DFT results

## CaYRhPt (F-43m)
r2SCAN results
energy above hull: 82 meV/atom
cohesive energy: 5.19 eV/atom
states at Fermi level: 0.38 per eV per atom
unenhanced Sommerfeld coefficient: 3.60 mJ/(mol K²)
density: 8.78 g/cm³
formation energy with spin-orbit coupling: -0.840 eV/atom

## CaIrGaAl₃ (Pmma)
r2SCAN results
energy above hull: 95 meV/atom
cohesive energy: 4.45 eV/atom
states at Fermi level: 0.25 per eV per atom
unenhanced Sommerfeld coefficient: 3.54 mJ/(mol K²)
density: 5.75 g/cm³
formation energy with spin-orbit coupling: -0.642 eV/atom

## Ta₅VW₄ (P4/mmm)
r2SCAN results
energy above hull: 35 meV/atom
cohesive energy: 7.71 eV/atom
states at Fermi level: 0.85 per eV per atom
unenhanced Sommerfeld coefficient: 20.1 mJ/(mol K²)
density: 16.82 g/cm³
formation energy with spin-orbit coupling: -0.079 eV/atom

## CrNi₁₄As (P4/mmm)
r2SCAN results
energy above hull: 59 meV/atom
cohesive energy: 4.47 eV/atom
states at Fermi level: 1.17 per eV per atom
unenhanced Sommerfeld coefficient: 44.3 mJ/(mol K²)
density: 9.07 g/cm³

## Ni2MnAl (P4/mmm)
r2SCAN results
energy above hull: 24 meV/atom
cohesive energy: 4.51 eV/atom
states at Fermi level: 0.33 per eV per atom
unenhanced Sommerfeld coefficient: 3.12 mJ/(mol K²)
density: 6.89 g/cm³

## Ba₃Mg₃In₈ (Immm)
r2SCAN results
energy above hull: 30 meV/atom
cohesive energy: 2.65 eV/atom
states at Fermi level: 0.30 per eV per atom
unenhanced Sommerfeld coefficient: 9.8 mJ/(mol K²)
density: 5.69 g/cm³

## Sc₂Zn₃Ge (Fmmm)
r2SCAN results
energy above hull: 49 meV/atom
cohesive energy: 3.25 eV/atom
states at Fermi level: 0.46 per eV per atom
unenhanced Sommerfeld coefficient: 6.54 mJ/(mol K²)
density: 5.81 g/cm³

## CsRb14Tl27 (P-62m)
r2SCAN results
energy above hull: 0.0 meV/atom
cohesive energy: 1.78 eV/atom
states at Fermi level: 0.40 per eV per atom
unenhanced Sommerfeld coefficient: 39.5 mJ/(mol K²)
density: 6.76 g/cm³
formation energy with spin-orbit coupling: -0.213 eV/atom

## BaSr₂Ag₂Sn₂ (R-3m)
r2SCAN results
energy above hull: 45 meV/atom
cohesive energy: 3.11 eV/atom
states at Fermi level: 0.11 per eV per atom
unenhanced Sommerfeld coefficient: 1.82 mJ/(mol K²)
density: 5.56 g/cm³
formation energy with spin-orbit coupling: -0.555 eV/atom

## Nb₂PdSe₄S₂ (C2/m)
r2SCAN+rVV10 results
energy above hull: 4 meV/atom
cohesive energy: 4.75 eV/atom
states at Fermi level: 0.16 per eV per atom
unenhanced Sommerfeld coefficient: 3.42 mJ/(mol K²)
density: 5.86 g/cm³

## RuCu₅Zn₆ (Immm)
r2SCAN results
energy above hull: 33 meV/atom
cohesive energy: 2.97 eV/atom
states at Fermi level: 0.32 per eV per atom
unenhanced Sommerfeld coefficient: 9.1 mJ/(mol K²)
density: 8.87 g/cm³

## Ba₂SnTe₅ (Cm)
r2SCAN+rVV10 results
energy above hull: 117 meV/atom
cohesive energy: 3.62 eV/atom
states at Fermi level: 0.07 per eV per atom
unenhanced Sommerfeld coefficient: 1.36 mJ/(mol K²)
density: 5.63 g/cm³
formation energy with spin-orbit coupling: -1.062 eV/atom
measured: Ba2SnTe5 (orthorhombic): density 5.953 g/cm³ (single crystal, calculated from lattice parameters, X-ray)

## Zr₄CoSn (P4/mcc)
r2SCAN results
energy above hull: 88 meV/atom
cohesive energy: 5.42 eV/atom
states at Fermi level: 0.87 per eV per atom
unenhanced Sommerfeld coefficient: 12.30 mJ/(mol K²)
density: 7.19 g/cm³
formation energy with spin-orbit coupling: -0.301 eV/atom

## PuCuPO (P4/nmm)
r2SCAN results
energy above hull: 0.0 meV/atom
cohesive energy: 5.20 eV/atom
states at Fermi level: 0.60 per eV per atom
unenhanced Sommerfeld coefficient: 5.64 mJ/(mol K²)
density: 9.86 g/cm³
formation energy with spin-orbit coupling: -1.867 eV/atom

## La₂YCoIn (P4/mmm)
r2SCAN results
energy above hull: 81 meV/atom
cohesive energy: 4.10 eV/atom
states at Fermi level: 0.87 per eV per atom
unenhanced Sommerfeld coefficient: 10.30 mJ/(mol K²)
density: 6.24 g/cm³

## Ag₁₄Mn₂Se₉ (P-3)
r2SCAN results
energy above hull: 47 meV/atom
cohesive energy: 2.99 eV/atom
states at Fermi level: 0.008 per eV per atom
unenhanced Sommerfeld coefficient: 0.47 mJ/(mol K²)
density: 6.87 g/cm³

## NiPd₅Cu₂ (Pbam)
r2SCAN results
energy above hull: 18 meV/atom
cohesive energy: 4.17 eV/atom
states at Fermi level: 0.65 per eV per atom
unenhanced Sommerfeld coefficient: 12.16 mJ/(mol K²)
density: 10.88 g/cm³

## Mn₂V₄O₉ (C2/c)
r2SCAN+U results
energy above hull: 49 meV/atom
states at Fermi level: 0.31 per eV per atom
unenhanced Sommerfeld coefficient: 11.1 mJ/(mol K²)
density: 4.90 g/cm³

## RbAu₄In₂ (I4/mcm)
r2SCAN results
energy above hull: 2 meV/atom
cohesive energy: 3.06 eV/atom
states at Fermi level: 0.28 per eV per atom
unenhanced Sommerfeld coefficient: 4.55 mJ/(mol K²)
density: 11.05 g/cm³
formation energy with spin-orbit coupling: -0.310 eV/atom

## delta-Cu₇In₃
r2SCAN results
energy above hull: 0.0 meV/atom
cohesive energy: 3.48 eV/atom
states at Fermi level: 0.23 per eV per atom
unenhanced Sommerfeld coefficient: 5.4 mJ/(mol K²)
density: 9.10 g/cm³

## Pd₇Cu₄Ag (C2/m)
r2SCAN results
energy above hull: 32 meV/atom
cohesive energy: 3.99 eV/atom
states at Fermi level: 0.71 per eV per atom
unenhanced Sommerfeld coefficient: 20.2 mJ/(mol K²)
density: 10.89 g/cm³

## Rb₂Ni₂PuS₄ (C2/m)
r2SCAN results
energy above hull: 36 meV/atom
cohesive energy: 4.15 eV/atom
states at Fermi level: 0.39 per eV per atom
unenhanced Sommerfeld coefficient: 8.19 mJ/(mol K²)
density: 5.21 g/cm³
formation energy with spin-orbit coupling: -1.276 eV/atom

## KEu₂MoO₆ (C2/m)
r2SCAN results
energy above hull: 0.0 meV/atom
cohesive energy: 5.56 eV/atom
states at Fermi level: 0.92 per eV per atom
unenhanced Sommerfeld coefficient: 21.7 mJ/(mol K²)
density: 5.94 g/cm³

## Ca6AgIn5 (P2/m)
r2SCAN results
energy above hull: 12 meV/atom
cohesive energy: 2.81 eV/atom
states at Fermi level: 0.52 per eV per atom
unenhanced Sommerfeld coefficient: 14.8 mJ/(mol K²)
density: 4.60 g/cm³